Calculated properties

HSE06+SOC run on LaY2In3Te6 [C2/m] finished: intrinsic conductivity normalised by the scattering time τ along the axis of highest σ at 300 K = 0.011 ×10¹⁸ per Ω m s, intrinsic conductivity normalised by the scattering time τ along the axis of highest σ at 600 K = 0.39 ×10¹⁸ per Ω m s, intrinsic conductivity normalised by the scattering time τ along the axis of highest σ at 900 K = 1.6 ×10¹⁸ per Ω m s, undoped electrical conductivity normalised by relaxation time τ (second principal axis, 300 K) = 0.0095 ×10¹⁸ per Ω m s, undoped electrical conductivity normalised by relaxation time τ (second principal axis, 600 K) = 0.37 ×10¹⁸ per Ω m s, undoped electrical conductivity normalised by relaxation time τ (second principal axis, 900 K) = 1.5 ×10¹⁸ per Ω m s
HSE06+SOC run on 3R-MoS2 finished: relaxation-time-normalized electrical conductivity of the undoped crystal parallel to the a axis at 900 K = 0.0022 ×10¹⁸ per Ω m s, intrinsic c-axis conductivity per unit relaxation time (σc/τ) at T = 900 K = 0.0011 ×10¹⁸ per Ω m s